DFT results

Crystal & Space group & Case & Method & Remark & Result \\
\hline
C10H15N3O8 & No. 1 & - & r2SCAN+rVV10 & - & elastic stiffness constant C11 41.0 GPa; elastic stiffness constant C12 31.8 GPa; elastic stiffness constant C13 20.9 GPa; elastic stiffness constant C22 72.5 GPa; elastic stiffness constant C23 23.8 GPa; elastic stiffness constant C33 32.8 GPa \\
CsCl-type ThTe(110) on a tetragonal CuAl2(110) substrate & - & - & r2SCAN+rVV10 & - & work of separation 1.75 J m-2; minimum distance across the interface d_min 2.77 Å; contact potential difference Φ(ThTe) − Φ(CuAl2) -1.86 eV \\
2H-tungsten(IV) selenide & - & selenium antisite on the tungsten site (Se(W)) & DD-RSH-CAM & - & (0/-) acceptor level above the valence band 0.90 eV; (0/-) acceptor level below the conduction band 0.61 eV \\
xenotime yttrium(III) phosphate & - & vacant oxygen site (Va(O)), in the growth that favours it most & r2SCAN with HSE06 band edges & further charges may be stable & E_f(q = +2, EF = E_VBM) -4.36 eV; E_f(q = +1, EF = E_VBM) -1.37 eV; E_f(q = 0, EF = E_VBM) 1.25 eV; E_f(q = -1, EF = E_VBM) 8.12 eV \\
NaIrS2 & No. 164 & - & r2SCAN & - & softest optical mode frequency at q = 0 (negative if unstable) 124.6 cm⁻¹; direction-averaged optical dielectric constant 8.479; zero-frequency electronic refractive index (directional average) 2.912 \\
Pt2Ag & No. 65 & - & EAM (force field) & - & V/N 15.1 Å3/atom \\
cristobalite-like germanium(IV) selenide & No. 122 & - & AMSET (on r2SCAN's bands) & - & μn (photodiode) 31.0 cm²/Vs; mobility μp of holes in the photodiode material 30.7 cm²/Vs \\
Hf2NbRh5 & No. 55 & - & r2SCAN & - & shortest Nb–Rh bond length 2.60 Å; shortest Hf–Rh bond length 2.70 Å \\